Simulation summary

Task: estimate the r2SCAN meta-GGA result for InNb2Zr2 in No. 129.
Answer: α²F-weighted log-average phonon energy from r2SCAN 11.8 meV, r2SCAN London penetration depth λL in the clean limit 67 nm, clean-limit coherence length (r2SCAN) 23 nm, relative spread of the superconducting gap Δk across the Fermi surface in r2SCAN 63 % and r2SCAN-calculated λ × mean-squared phonon energy 252 meV²